{"compound": "Zn3YAs3", "space_group": "Pnma, No. 62", "method": "r²SCAN shifted to the HSE06 gap", "calculated energy difference ΔE (absorption onset minus band gap) [eV]": 0.53, "direct absorption onset at α = 10 μm⁻¹ [eV]": 1.73, "α_dir(589 nm) [per μm]": 19, "theoretical maximum power conversion efficiency of a 0.5 μm thick solar cell from direct absorption [%]": 12.7}
{"compound": "C22H12MnO8", "space_group": "P-1, No. 2", "method": "r²SCAN+rVV10", "magnetic ordering temperature in the mean-field approximation [K]": 27, "Weiss constant θ [K]": -27, "energy width of the spin-wave spectrum [meV]": 2.8, "speed of the fastest magnons [km s⁻¹]": 1.9}
{"compound": "Pt(110)/CrSi2(10-10)", "method": "r²SCAN+rVV10", "shortest distance across the interface [Å]": 2.26}
{"compound": "ordered Ge0.5Si0.5O2", "space_group": "Cmmm, No. 65", "system": "pressurized to 6 GPa", "method": "r²SCAN", "largest Si–ligand distance in the first coordination shell [Å]": 1.787, "relative volume change [%]": -2.034}
{"compound": "GaIn2Y8", "space_group": "C2/m, No. 12", "method": "r²SCAN", "occupation n_4d per Y atom": 2.0, "EF-referenced center of mass of the occupied Y 4d partial DOS [eV]": -1.21, "occupation n_5s per In atom": 1.2, "EF-referenced center of mass of the occupied In 5s partial DOS [eV]": -5.81, "occupation n_5p per In atom": 2.6, "EF-referenced center of mass of the occupied In 5p partial DOS [eV]": -1.75}
{"compound": "Zr3Ta2C5", "space_group": "R-3m", "method": "GGA-PBEsol", "bulk elastic modulus [GPa]": 278}
{"compound": "TaAc2KO6", "space_group": "C2/m, No. 12", "method": "r²SCAN", "energy above the ground-state hull [meV/atom]": 0.0, "energy of cohesion [eV/atom]": 6.62, "theoretical density [g cm⁻³]": 7.53, "energy of formation including the spin-orbit interaction [eV/atom]": -3.325}
{"compound": "Nb8SrO14", "space_group": "Pbam, No. 55", "system": "p-type transport", "method": "r²SCAN+SOC", "remark": "The undoped crystal's own electrons and holes change the coefficient by 10 μV/K or more up to 10¹⁸ per cm³ at 300 K, up to 10²⁰ at 600 K and up to 10²¹ at 900 K, and the second set's often at heavier doping and lower temperature too. Those values, of which some even have their sign reversed, hang on the gap, and on giving electrons and holes the same relaxation time. r2SCAN usually makes a gap too narrow. HSE06 gives these bands a gap of 0.92 eV", "maximum power factor divided by relaxation time at 300 K [×10¹⁰ W/(m K² s)]": 11, "maximum power factor divided by relaxation time at 600 K [×10¹⁰ W/(m K² s)]": 12, "maximum power factor divided by relaxation time at 900 K [×10¹⁰ W/(m K² s)]": 9.8}